DFT results

formula & space group & method & result \\
\hline
Ta2MnCoIr2Zn2 & P-4m2 & r²SCAN + spin-orbit coupling & magnetocrystalline anisotropy K -3.64 MJ/m³; magnetic anisotropy energy (MAE) -1.3 meV per magnetic atom; net spin magnetization 0.18 T \\
Hf2Ir5GaB2 & P4/mbm & r2SCAN & worst-axis ρ_0λ 62.0 ×10⁻¹⁶ Ω m² \\